DFT results

formula  space group  system  expt.  theory  result
NbCo3In2  P4/mmm  -  -  r²SCAN  per-atom electron population of the occupied Nb(4d) states 4.4; band center ε_4d − EF of occupied Nb states -2.64 eV; per-atom electron population of the occupied Co(3d) states 7.8; band center ε_3d − EF of occupied Co states -2.23 eV; per-atom electron population of the occupied In(5s) states 1.1; band center ε_5s − EF of occupied In states -6.64 eV
SrIn5Ga2  Immm  -  -  r²SCAN  interband contribution to ε2 at 3 eV 12; interband contribution to ε2 at 5 eV 2.3
defect chalcopyrite MnGa2Se4  -  under uniaxial strain of +0.5% in the [001] direction  -  WC  net magnetization 0.71 μB per atom
R-Nb2O5  C2/m  under uniaxial strain of -2% in the [010] direction  unstrained Nb2O5 (B, C2/c): refractive index = 2.64 (at 632.8 nm)  G0W0+BSE  EB of the lowest-lying direct exciton 0.874 eV; RI at 589 nm (incl. excitons) 2.237
Cr5Ge3  I4/mcm  (100) surface, Cr-terminated, with Ge beneath  -  r²SCAN  sphere-integrated magnetisation of the outermost chromium atoms 3.42 μB
CaMgTe2  Pmmn  -  -  r2SCAN+rVV10 shifted to the HSE06 gap  calculated absorption onset relative to the band gap 0.98 eV; direct absorption edge (α = 10 μm⁻¹) 3.55 eV; optical absorption coefficient for vertical transitions at a wavelength of 589 nm 0.00 per μm; ideal solar cell efficiency for a 0.5 μm thick absorber with direct absorption only 2.1 %
Zr23S32  P1  -  -  r²SCAN  nearest-neighbour Zr–S distance 2.47 Å
In5Ga4Sn  Cm  -  -  r²SCAN  formation enthalpy 0.08 eV per atom
TaMoCN  P3m1  P3m1 order with 19% unlike pairs  -  PET-MAD-S 1.6 (machine-learned potential)  elastic stiffness c44 186.7 GPa; frequency of the highest optical mode at Γ in the computed cell 665.8 cm^-1; total energy minus that of the P3m1 configuration in which 12% of pairs are unlike -7.190 meV atom⁻¹; Hill-averaged Poisson ratio 0.252; polycrystalline longitudinal sound velocity 6.621 km s⁻¹; transverse acoustic velocity vT in polycrystalline form 3.813 km s⁻¹
Sr2GdWO6  C2/m  -  -  r2SCAN+U  volume 14.3 Å3/atom
In3Ga2AlAs6  P2  Mg on the In site (site 2 of 2), 1 out of 6  -  r²SCAN  cell parameter a 5.816 Å; lattice constant b 5.965 Å; c-axis lattice parameter 9.262 Å; ⟨d⟩ from the doped site to its 4 NNs 2.572 Å; relative change in volume per atom -0.643 %
CoWF6  R-3  -  -  r²SCAN  frequency of the lowest Γ-point optical mode (negative values denote imaginary frequencies) -181.9 cm^-1
Co2Ir2Rh  P4/m  superlattice with a 1 + 1 repeat  -  PET-OMat-S (machine-learned potential)  K0 209 GPa
La2VAgN  P4/mmm  -  -  r²SCAN  unscreened free-carrier plasma energy ħω_p 3.69 eV; lowest bare plasma energy over all polarisations 3.63 eV; lowest volume plasmon energy Ep 11.31 eV; −ε1/ε2 at 633 nm 0.04; solar absorptance αs (opaque) 48 %; light transmittance τv of a 10 nm layer 31 %
Na2Mg2AsP  P4mm  absolute temperature 300 K  -  r²SCAN  κL,a 2.2 W/(m·K); LTC along the b-axis 2.2 W/(m·K); lattice thermal conductivity κl in the c direction 1.4 W/(m·K)
CsRhUSe3  Cmcm  -  -  HSE06  calculated energy band gap 0.00 eV